Computed values

| Crystal | Space group | Case | Theory | Remark | Formation energy with Fermi level in mid gap [eV] |
|---|---|---|---|---|---|
| ScAlCO | P63mc | Pr on Sc's site, in the growth that favours it most | r2SCAN with HSE06 band edges | - | 1.14 |
| Na2PtH6 | Fm-3m, cubic | platinum self-interstitial, host decomposition products as atomic reservoirs | r2SCAN with HSE06 band edges | - | 1.41 |
| NZP-type SrZr4(PO4)6 | - | strontium-on-zirconium antisite defect, growth environment most conducive to this defect, lattice site 6c (0, 0, 0.15) | r2SCAN with HSE06 band edges | further charges may be stable | 1.13 |
| wurtzite-stannite Cu2CdSnS4 | - | lithium at the cadmium position, at the allowed chemical potentials that minimize its formation energy | r2SCAN with HSE06 band edges | - | 0.29 |
| SrBe2N2 | I4/mcm, tetragonal | hydrogen interstitial, at the allowed chemical potentials that minimize its formation energy | r2SCAN with HSE06 band edges | - | 0.97 |
| BaAg2S2 | P-3m1, trigonal | sulfur vacancy, at the allowed chemical potentials that minimize its formation energy | r2SCAN with HSE06 band edges | further charges may be stable | 2.31 |
| CaAs2O6 | P-31m, trigonal | lanthanum at the calcium position, at the allowed chemical potentials that minimize its formation energy | r2SCAN with HSE06 band edges | - | -0.06 |
| Cu2S | P43212, tetragonal | sulfur vacancy, at the allowed chemical potentials that minimize its formation energy | r2SCAN with HSE06 band edges | - | 1.23 |
| Sr3InRhO6 | R-3c, rhombohedral | iron at the rhodium position, at the allowed chemical potentials that minimize its formation energy | r2SCAN with HSE06 band edges | - | 0.39 |
| Sr2ZnO3 | Pnma | Sr on Zn's site, in the growth that favours it most | r2SCAN with HSE06 band edges | - | 1.88 |
| rhombohedral SbI3 | R-3 | Al on Sb's site, in equilibrium with the phases into which the crystal would decompose | r2SCAN+rVV10 with HSE06 band edges | further charges may be stable | 0.28 |
| W2SeS3 | P-6m2, hexagonal | sulfur vacancy, Wyckoff position 2g (0, 0, 0.31), chemical potential limit giving the lowest defect formation energy | r2SCAN+rVV10 with HSE06 band edges | - | 2.12 |
| Mg2GaPN4 | Pmn21, orthorhombic | gallium-on-nitrogen antisite defect, Wyckoff site 4b, x = 0.22, y = 0.81, z = 0.09, growth conditions minimizing the defect formation energy | r2SCAN with HSE06 band edges | further charges may be stable | 5.01 |
| Rb2AgAs3Se6 | P21/c, monoclinic | arsenic vacancy, crystallographic site 4e at (0.39, 0.16, 0.51), synthesis conditions most favoring the defect | r2SCAN+rVV10 with HSE06 band edges | further charges may be stable | 0.83 |
| LaInGeS4 | P21, monoclinic | hydrogen interstitial, at the allowed chemical potentials that minimize its formation energy | r2SCAN+rVV10 with HSE06 band edges | - | 1.38 |
| Al5As3S3 | Pmm2, orthorhombic | sulfur-on-aluminum antisite defect, Wyckoff site 1a, (x, y, z) = (0, 0, 0), atomic chemical potentials minimizing the defect formation energy | r2SCAN with HSE06 band edges | - | 3.63 |